Calculated properties

Formula; lab value; Method; Remark; Result
rhombohedral RbIO3(11-20) covered by cubic LaAlO3(110); -; r2SCAN+rVV10 with HSE06 band edges; -; "valence-band edge of LaAlO3 above that of RbIO3 0.664 eV; conduction-band edge of LaAlO3 above that of RbIO3 1.95 eV"
monoclinic MgMoO4(110) covered by trigonal La2O2Se(0001); -; r2SCAN+rVV10 with HSE06 band edges; -; "valence-band edge of La2O2Se above that of MgMoO4 2.48 eV; conduction-band edge of La2O2Se above that of MgMoO4 0.62 eV"
I-42d ZnSiAs2(110) on Fd-3m Ge(110); -; HSE06; not checked against measurements; "valence-band edge of ZnSiAs2 above that of Ge -0.78 eV; conduction-band edge of ZnSiAs2 above that of Ge 0.20 eV"
rhombohedral SrCN2(01-12) covered by monoclinic Cu2SiSe3(010); -; r2SCAN+rVV10 with HSE06 band edges; -; "valence-band edge of Cu2SiSe3 above that of SrCN2 2.63 eV; conduction-band edge of Cu2SiSe3 above that of SrCN2 -0.37 eV"
orthorhombic GeS(001) covered by orthorhombic GdAlO3(100); -; r2SCAN+rVV10 with HSE06 band edges; 4f levels left out; "valence-band edge of GdAlO3 above that of GeS -2.62 eV; conduction-band edge of GdAlO3 above that of GeS 2.53 eV"
hexagonal WS2(0001) covered by tetragonal Cu2ZnGeSe4(101); -; r2SCAN+rVV10 with HSE06 band edges; -; "valence-band edge of Cu2ZnGeSe4 above that of WS2 -0.28 eV; conduction-band edge of Cu2ZnGeSe4 above that of WS2 -0.99 eV"
cubic BaS(100) covered by SiC(110) [F-43m]; -; r2SCAN+rVV10 with HSE06 band edges; -; "valence-band edge of SiC above that of BaS 0.96 eV; conduction-band edge of SiC above that of BaS 0.12 eV"
tetragonal CdSnP2(110) covered by cubic InP(110); -; r2SCAN+rVV10; not checked against measurements; "valence-band edge of InP above that of CdSnP2 -0.05 eV; conduction-band edge of InP above that of CdSnP2 0.17 eV"
F-43m TiPtGe(100) on Fd-3m ZnRh2O4(100); -; r2SCAN+rVV10 with HSE06 band edges; -; "valence-band edge of TiPtGe above that of ZnRh2O4 0.89 eV; conduction-band edge of TiPtGe above that of ZnRh2O4 -0.54 eV"
F-43m AlP(110) on Pnma GdGaO3(001); -; r2SCAN+rVV10 with HSE06 band edges; 4f levels left out; "valence-band edge of AlP above that of GdGaO3 2.46 eV; conduction-band edge of AlP above that of GdGaO3 -1.10 eV"
P-3m1 MgI2(0001) on Fd-3m Ge(111); -; r2SCAN+rVV10 with HSE06 band edges; -; "valence-band edge of MgI2 above that of Ge -2.10 eV; conduction-band edge of MgI2 above that of Ge 1.36 eV"
Fm-3m ScN(100) on P21 HfZrO4(001) [ferroelectric hafnia (100)]; -; r2SCAN+rVV10 with HSE06 band edges; -; "valence-band edge of ScN above that of HfZrO4 2.61 eV; conduction-band edge of ScN above that of HfZrO4 -2.18 eV"
Fd-3m ZnGa2O4(110) on R-3m LiCoO2(10-14); -; r2SCAN+rVV10 with HSE06 band edges; -; "valence-band edge of ZnGa2O4 above that of LiCoO2 -1.24 eV; conduction-band edge of ZnGa2O4 above that of LiCoO2 -1.07 eV"
Pbam Bi2Al4O9(010) on Fm-3m CaF2(110); -; r2SCAN+rVV10 with HSE06 band edges; -; "valence-band edge of Bi2Al4O9 above that of CaF2 2.08 eV; conduction-band edge of Bi2Al4O9 above that of CaF2 -3.55 eV"
cubic CdS(100) covered by zinc-blende ZnTe(100), coincidence cell 2; -; HSE06; -; valence-band edge of ZnTe above that of CdS 1.44 eV
tetragonal CuGaTe2(103) covered by tetragonal AgInS2(103); -; HSE06; not checked against measurements; "valence-band edge of AgInS2 above that of CuGaTe2 -1.08 eV; conduction-band edge of AgInS2 above that of CuGaTe2 -0.84 eV"
Fm-3m Na2Te(111) on P21/m TiS3(001); -; r2SCAN+rVV10 with HSE06 band edges; -; "valence-band edge of Na2Te above that of TiS3 0.66 eV; conduction-band edge of Na2Te above that of TiS3 2.30 eV"
Cmcm Sr2Ta2O7(010) on Fdd2 Au2O3(110); -; r2SCAN+rVV10 with HSE06 band edges; -; "valence-band edge of Sr2Ta2O7 above that of Au2O3 -1.16 eV; conduction-band edge of Sr2Ta2O7 above that of Au2O3 0.70 eV"
rhombohedral MgPdF6(01-12) covered by tetragonal Sr3SiO5(110); -; r2SCAN+rVV10 with HSE06 band edges; -; "valence-band edge of Sr3SiO5 above that of MgPdF6 2.90 eV; conduction-band edge of Sr3SiO5 above that of MgPdF6 4.27 eV"
tetragonal NbO2(100) covered by orthorhombic BeSiN2(100); -; r2SCAN+rVV10 with HSE06 band edges; -; "valence-band edge of BeSiN2 above that of NbO2 -1.71 eV; conduction-band edge of BeSiN2 above that of NbO2 3.28 eV"
hexagonal Nd2O3(0001) covered by rhombohedral SrCN2(11-20); -; r2SCAN+rVV10 with HSE06 band edges; 4f levels left out; "valence-band edge of SrCN2 above that of Nd2O3 0.27 eV; conduction-band edge of SrCN2 above that of Nd2O3 -0.60 eV"
cubic CuBr(100) covered by tetragonal AlInP2(001) [zincblende (100)], coincidence cell 2; -; r2SCAN+rVV10 with HSE06 band edges; this method missed its lab check; "valence-band edge of AlInP2 above that of CuBr -0.17 eV; conduction-band edge of AlInP2 above that of CuBr -0.17 eV"
Pm-3m LaAlO3(110) on P21/m PbTi3O7(100); -; r2SCAN+rVV10 with HSE06 band edges; -; "valence-band edge of LaAlO3 above that of PbTi3O7 -0.15 eV; conduction-band edge of LaAlO3 above that of PbTi3O7 1.43 eV"
cubic SrTiO3(100) covered by orthorhombic SrZrO3(101), coincidence cell 2; the interface of SrZrO3 with SrTiO3: valence band offset 0.5 eV (SrTiO3's edge is the higher); r2SCAN+rVV10 with HSE06 band edges; this method missed its lab check; "valence-band edge of SrZrO3 above that of SrTiO3 -0.45 eV; conduction-band edge of SrZrO3 above that of SrTiO3 1.52 eV"